DFT (r2SCAN) gives AlGaNiRu [Pmmm, #47] a CIELAB lightness L* of 77, a CIELAB red-green coordinate a* of 0.00, a b* value of 7 and a chroma in the CIE L*a*b* colour space of 8. DFT (r2SCAN) gives InNi$_6$Ta [P4/mmm, #123] a CIELAB lightness L* of 83, a CIELAB red-green coordinate a* of 4, a b* value of 5 and a chroma in the CIE L*a*b* colour space of 6. DFT (r2SCAN) predicts that CaCu$_2$Zn$_3$ [P6/mmm, #191] has a CIELAB lightness L* of 89, a CIELAB red-green coordinate a* of -5, a b* value of 22 and a chroma in the CIE L*a*b* colour space of 23. DFT (r2SCAN) gives Pd$_5$Sb [C2/m, #12] a CIELAB lightness L* of 83, a CIELAB red-green coordinate a* of 1, a b* value of 4 and a chroma in the CIE L*a*b* colour space of 4. DFT (r2SCAN) predicts that GeIrRhTi [I$\bar{4}$m2, #119] has a CIELAB lightness L* of 78, a CIELAB red-green coordinate a* of 2, a b* value of -1 and a chroma in the CIE L*a*b* colour space of 2. DFT (r2SCAN) gives Ag$_3$GaY [Pmmn, #59] a CIELAB lightness L* of 76, a CIELAB red-green coordinate a* of 0.00, a b* value of -4 and a chroma in the CIE L*a*b* colour space of 4. r2SCAN+rVV10 predicts that Ag$_2$NaSrTe$_4$ [I4mm, #107] has a CIELAB lightness L* of 55, a CIELAB red-green coordinate a* of 23, a b* value of 5 and a chroma in the CIE L*a*b* colour space of 23. DFT (r2SCAN) predicts that HoIrSn [P$\bar{6}$2m, #189] has a CIELAB lightness L* of 72, a CIELAB red-green coordinate a* of 0.00, a b* value of -5 and a chroma in the CIE L*a*b* colour space of 5. DFT (r2SCAN) gives LaMgCuIn [F-43m] a CIELAB lightness L* of 80, a CIELAB red-green coordinate a* of 3, a b* value of 3 and a chroma in the CIE L*a*b* colour space of 4. DFT (r2SCAN) gives LaIrIn4 [Cmcm] a CIELAB lightness L* of 79, a CIELAB red-green coordinate a* of 1, a b* value of 2 and a chroma in the CIE L*a*b* colour space of 2. DFT (r2SCAN) predicts that Ag$_2$AlSr$_2$ [Fdd2, #43] has a CIELAB lightness L* of 86, a CIELAB red-green coordinate a* of -1, a b* value of 4 and a chroma in the CIE L*a*b* colour space of 4. DFT (r2SCAN) predicts that Au$_2$BiP$_2$ [Cmcm, #63] has a CIELAB lightness L* of 78, a CIELAB red-green coordinate a* of -2, a b* value of 6 and a chroma in the CIE L*a*b* colour space of 6. DFT (r2SCAN) predicts that dichromium carbide [Pnnm, #58] has a CIELAB lightness L* of 78, a CIELAB red-green coordinate a* of 4, a b* value of 5 and a chroma in the CIE L*a*b* colour space of 6. DFT (r2SCAN) predicts that RhS$_2$Te [R$\bar{3}$m, #166] has a CIELAB lightness L* of 73, a CIELAB red-green coordinate a* of 6, a b* value of 2 and a chroma in the CIE L*a*b* colour space of 6. DFT (r2SCAN) gives Cu2Sn3 [P63/mmc] a CIELAB lightness L* of 91, a CIELAB red-green coordinate a* of 0.00, a b* value of 5 and a chroma in the CIE L*a*b* colour space of 5. DFT (r2SCAN) predicts that GaTi$_2$W [P4/mmm, #123] has a CIELAB lightness L* of 77, a CIELAB red-green coordinate a* of 2, a b* value of -3 and a chroma in the CIE L*a*b* colour space of 3.